Within rVV10, Ge4STeSe2 (space group Pm) is found to have a cell volume of 205.4 Å³ and a number of formula units Z of 1.
Within r²SCAN, Au₄MnSc (space group #123) is found to have a cell volume (6 atoms) of 105.6 Å³.
rutile NbO2 (space group P42/mnm) was studied in GGA-PBEsol, where its conventional cell volume equals 69.97 Å³ and its number of atoms in the cell equals 6.
Within GGA-PBE, PbCdS2 (space group R3m) is found to have a unit-cell volume (hexagonal axes, 12 atoms) of 369.5 Å³.
GaIn₂Se₃ (space group #12) was studied in PET-OMat-S+D3(BJ) (machine-learned potential), where its cell volume equals 611.5 Å³ and its number of atoms in the cell equals 24.
NbTi₂C₃ (space group #71) was studied in r²SCAN, where its cell volume equals 126.4 Å³ and its number of atoms in the cell equals 12.
Ti3VC2N2 (space group R-3m) was studied in r²SCAN, where its unit-cell volume (hexagonal axes, Z = 3) equals 227.8 Å³.
Within SevenNet-l3i5 (machine-learned potential), W₂Nb (space group #227) is found to have a volume of the unit cell of 420.7 Å³ and a number of formula units Z of 8.
zinc-blende ZnS was studied in r²SCAN, where its cell volume V equals 156.3 Å³, its number of formula units Z equals 4 and its volume per atom equals 19.54 Å³.
Within r²SCAN, AlCo₂Ta (space group #123) is found to have a conventional cell volume of 50.25 Å³ and a number of atoms in the cell of 4.
Zr₂Si₂SbTe (space group #129) was studied in r²SCAN, where its cell volume V equals 248.2 Å³ and its number of formula units Z equals 2.
PdLa₄SeO₂ (space group #10) was studied in GGA-PBEsol, where its unit cell volume (Z = 1) equals 171.2 Å³.
Within HSE, silver nitrate (space group #167) is found to have a volume of the unit cell (hexagonal axes, Z = 6) of 418.4 Å³.
Within HSE, Li2CdSTe (space group P3m1) is found to have a unit cell volume (Z = 1) of 111.9 Å³.
AlNi₄PSe₄ (space group #160) was studied in r2SCAN+rVV10, where its unit cell volume (hexagonal axes) equals 1044 Å³ and its number of formula units Z equals 6.
Within r²SCAN, Sn₂ZrBaO₇ (space group #5) is found to have a volume of the conventional unit cell of 354.5 Å³ and a number of atoms in the cell of 22.